At the DFT (r2SCAN) level, ScTiCo2 (Fm-3m) shows a compression modulus of 129 GPa.
At the DFT (r2SCAN) level, C15 Cr2Hf shows a compression modulus of 202 GPa.
According to DFT (r2SCAN), C15b SnCu4Mg has a compression modulus of 116 GPa.
According to DFT (r2SCAN), SnRh2BaP (#107) has a compression modulus of 72 GPa.
According to DFT (PBEsol), PbRh4Mg4Si3 (#107) has a compression modulus of 99 GPa.
According to hybrid DFT (HSE06), PtAu3Al8 (Pm-3m) has a compression modulus of 118 GPa.
According to DFT (r2SCAN), Pt2Rh3Ru4 (#12) has a compression modulus of 302 GPa.
At the DFT (r2SCAN) level, BiTeSe (#12) shows a compression modulus of 18 GPa.
According to DFT (r2SCAN), Ag5Mg4Sr (#123) has a compression modulus of 58 GPa.
At the DFT (r2SCAN) level, AgPd3Ba4 (#25) shows a compression modulus of 30 GPa.
At the r2SCAN+U level, PdFeNi2O6 (#146) shows a compression modulus of 197 GPa.
According to HSE06+D3(BJ), ZnAsS3 (#12) has a compression modulus of 40 GPa.
According to PET-MAD-S 1.6 (machine-learned potential), ZnHg3SeTe3 (R3m) has a compression modulus of 43 GPa.
At the PET-OMat-S (machine-learned potential) level, MgPt2Ga (P63/mmc) shows a compression modulus of 126 GPa.
According to DFT (r2SCAN), SrGeIrO6 (#163) has a compression modulus of 112 GPa.
At the r2SCAN+rVV10 level, IrSr2Ba (#63) shows a compression modulus of 20 GPa.
At the MACE-MPA-0 (machine-learned potential) level, ordered In0.8Ga0.2P0.8As0.2 (#44) shows a compression modulus of 66 GPa.
According to DFT (r2SCAN), Cu2IrMg8 (#12) has a compression modulus of 57 GPa.
At the DFT (PBEsol) level, BeBaPH (#156) shows a compression modulus of 64 GPa.
At the DFT (r2SCAN) level, LiCo2Ge (Fm-3m) shows a compression modulus of 131 GPa.
According to DFT (r2SCAN), Ga2Y (#141) has a compression modulus of 84 GPa.
According to DFT (r2SCAN), MoW2Ti3B4 (#38) has a compression modulus of 267 GPa.
At the DFT (r2SCAN) level, PtAg2Cs2Te3 (#11) shows a compression modulus of 24 GPa.
At the DFT (r2SCAN) level, PtK2Te3O12 (#166) shows a compression modulus of 117 GPa.
At the PET-OMAD-S+D3(BJ) (machine-learned potential) level, MgCd3SeTe3 (Pm) shows a compression modulus of 45 GPa.
At the AM05 level, aluminum nitride (AlN) shows a compression modulus of 201 GPa. Experimentally, it has a bulk modulus of 202 GPa (wurtzite).
At the DFT (r2SCAN) level, Cd3PCl3 (Pm) shows a compression modulus of 14 GPa.
According to DFT (r2SCAN), OsMg2H6 (#225) has a compression modulus of 84 GPa.
According to DFT (r2SCAN), monoclinic barium carbonate has a compression modulus of 50 GPa. When BaCO3 (witherite, Pnma) is measured, the bulk modulus is 50.4 GPa (single crystal, 298 K, high-pressure X-ray diffraction).
According to DFT (r2SCAN), RuMn3Ti4 (#47) has a compression modulus of 109 GPa.
At the DFT (r2SCAN) level, AlTa2HfC2 (#194) shows a compression modulus of 216 GPa.
According to DFT (r2SCAN), Mo4HgS8 (#36) has a compression modulus of 25 GPa.